With HSEsol, we obtain for RaTi$_{2}$O$_{5}$ in Pnma a magnetic moment per formula unit of 0.00 μB.
With r²SCAN+rVV10, we obtain for Mn3FeSe4F4 in P3m1 (remark: another spin order may be lower) a net moment of 16.21 μB/formula unit.
Calculations on Fe3TlGe2 in P6/mmm with DFT (r2SCAN) (remark: not the ground state) yield a net moment of 6.38 μB/formula unit.
Calculations on NbVAu$_{8}$ in Cmmm with r²SCAN+D3(BJ) (remark: another spin order may be lower) yield a net moment of 1.09 μB/formula unit.
With DFT (r2SCAN), we obtain for LaAl$_{44}$Si$_{15}$ in P4/m a net magnetic moment of 0.00 μB/formula unit.
With DFT (r2SCAN), we obtain for L12 Fe$_{3}$Ga a total magnetic moment of 7.25 μB/formula unit.
Calculations on Heusler Co$_{2}$MnSi in Fm$\bar{3}$m with DFT (r2SCAN) yield a magnetic moment of 5.0 μB/formula unit.
With hybrid DFT (HSE06), we obtain for FeRh2Se4 in P-1 (remark: doubtful: the cell isn't fully relaxed) a total spin moment per formula unit of 0.00 μB.
With PW91, we obtain for magnetite (Fe$_{3}$O$_{4}$) a total spin moment of 3.99 μB per formula unit.
Calculations on Ba$_{2}$CrAlO$_{5}$ in Imma with DFT (r2SCAN) yield a magnetic moment of 0.00 μB/formula unit.
With LAK, we obtain for FePdNi$_{2}$ in Pmm2 (remark: another spin order may be lower) a magnetic moment per formula unit of 5.14 μB.
With DFT (r2SCAN), we obtain for RbLi6TaO6 in R-3m a magnetic moment of 0.00 μB per formula unit.
With PBE0, we obtain for SrHfO$_{3}$ in P4mm a total spin moment of 0.00 μB/formula unit.
With DFT (r2SCAN), we obtain for MgSnN2 in Pna21 a magnetic moment of 0.00 μB/formula unit.
With DFT (r2SCAN), we obtain for Sr$_{8}$MgGe$_{4}$Ta$_{3}$O$_{24}$ in Pm$\bar{3}$m (remark: the magnetic order is undecided) a magnetic moment of 1.00 μB/formula unit.
With DFT (r2SCAN), we obtain for Ca$_{2}$NiAl$_{3}$O$_{8}$ in P2$_{1}$ (remark: another spin order may be lower) a magnetic moment per formula unit of 3.00 μB.
Calculations on LaRh$_{4}$In$_{4}$ in I4/mmm with DFT (r2SCAN) yield a magnetic moment of 0.00 μB/formula unit.
Calculations on TaTi$_{3}$ in Fm$\bar{3}$m with DFT-LDA yield a magnetic moment of 0.00 μB per formula unit.
With DFT (PBEsol), we obtain for FePbGe in P4/mbm (remark: another spin order may be lower) a magnetic moment per formula unit of 1.61 μB.
With r²SCANh, we obtain for Cu4CoSn2S7 in C2 (remark: not the ground state) a net magnetic moment of 3.00 μB per formula unit.
With r²SCAN+rVV10, we obtain for LaAlCl in P-3m1 a total spin moment of 0.00 μB per formula unit.
With DFT (r2SCAN), we obtain for LuFe$_{4}$Ge$_{2}$ in Pnnm a net magnetic moment of 9.61 μB/formula unit.
With hybrid DFT (HSE06), we obtain for Cr$_{2}$Pt$_{4}$NiPd in I4/mmm (remark: another spin order may be lower) a total spin moment per formula unit of 8.68 μB.
With r²SCAN-L, we obtain for MnZnGa in P4/nmm (remark: other calculations of this phase find no net moment) a net magnetic moment of 2.66 μB per formula unit.